First-principles data

orthorhombic Ti3WAl8 in Amm2 was studied in r²SCAN, where its cell volume (24 atoms) equals 371.1 Å³. Within r2SCAN+rVV10, tetragonal CaSnS2F in P4/nmm is found to have a cell volume of 198.3 Å³ and a number of atoms in the cell of 10. Within r²SCAN, tetragonal La2Ni4BiSb3 in P-4m2 is found to have a cell volume of 207.1 Å³, a number of atoms in the cell of 10 and a volume per atom of 20.71 Å³. Within r²SCAN, HgSnAs2 in I-42d is found to have a cell volume of 456.4 Å³ and a number of formula units Z of 4. Within r²SCAN, Hf2Fe3Co in P63/mmc is found to have a cell volume of 172.7 Å³, a number of formula units Z of 2 and a volume per atom of 14.39 Å³. HgTe in F-43m was studied in r²SCAN, where its cell volume (Z = 4) equals 284.2 Å³. hexagonal ZrAuAl in P63mc was studied in HSEsol, where its cell volume equals 109.5 Å³ and its number of atoms in the cell equals 6. monoclinic Mg2Cd2ZnS5 in Cm was studied in r²SCAN, where its cell volume (20 atoms) equals 460.4 Å³ and its volume per atom equals 23.02 Å³. WC-type NbN in P-6m2 was studied in PET-MAD-S 1.6 (machine-learned potential), where its cell volume (Z = 1) equals 21.92 Å³. ZnIn2TiO6 in R3 was studied in LDA, where its cell volume (hexagonal axes) equals 337.1 Å³, its number of atoms in the cell equals 30 and its volume per atom equals 11.24 Å³. wurtzite AlN was studied in AM05, where its cell volume equals 41.99 Å³, its number of atoms in the cell equals 4 and its volume per atom equals 10.50 Å³. Within r²SCAN, orthorhombic HfTiAu8Zn6 in Cmmm is found to have a cell volume (32 atoms) of 521.1 Å³.